DFT results

Q: What does r²SCAN give for Al1 Cu1 Ni1 Sc1 (F4̄3m)?
A: The Drude plasma frequency is 5.09 eV, the rms electron group velocity at EF is 5.07 ×10⁵ m/s and the ρλ is 9.87 ×10⁻¹⁶ Ω m².

When La2S3 (Pnma) is measured, the formation enthalpy is -1287 kJ/mol (orthorhombic).
Task: estimate the PBEsol result for La₂S₃ (lanthanum(III) sulfide) (Pnma).
Answer: ΔEf -2.24 eV/atom

Task: estimate the r²SCAN result for Ce2ZrSe5 (Pnma).
Answer: first-order pressure coefficient of the electronic gap -42.6 meV/GPa, calculated volume deformation potential of the band gap aV 2.74 eV, calculated slope of the minimum direct gap vs. ln(V/V0) 2.74 eV, slope of ln(magnetic moment) vs. ln(volume) 0.12 and bulk modulus (K) 64.3 GPa

Task: estimate the r2SCAN+rVV10 with dielectric-dependent hybrid r2SCAN band edges result for a CuAlTe₂(110) [I4̄2d]/CuI(110) [F4̄3m] stack (remark: not checked against measurements).
Answer: valence band offset of CuAlTe₂ with respect to CuI 0.60 eV and conduction band offset of CuAlTe₂ with respect to CuI -0.11 eV

Task: estimate the r2SCAN+rVV10 result for non-crystalline B₀.₄₅Si₀.₃₂P₀.₂₃O₁.₈₉ (remark: a learned potential made the glass; the cells have voids).
Answer: k_min(300 K) in the Cahill-Pohl model 0.93 W m-1 K-1, Cahill–Pohl κ_min in the high-temperature limit 1.0 W m-1 K-1, longitudinal sound velocity 4.84 km/s and shear-wave velocity VS 2.84 km/s

Task: estimate the r2SCAN + spin-orbit coupling result for CaGeO3 (R-3).
Answer: hole-band spin splitting 0.00 meV, valence-band spin-splitting strength αv 0.00 eV Å, conduction-band spin splitting Δc 0.00 meV and SOC-induced spin-splitting parameter α (conduction band) 0.00 eV Å

Q: What does r²SCAN give for Al1 Ga1 Mo1 (Cmcm)?
A: The V/N is 15.1 Å^3/atom.

Q: What does r2SCAN+rVV10 give for ordered Sr₄Sb₀.₅As₂.₅ (I4̄)?
A: The number of 4p electrons per arsenic atom in filled states is 4.8 and the EF-referenced center of mass of the occupied As 4p partial DOS is -0.93 eV.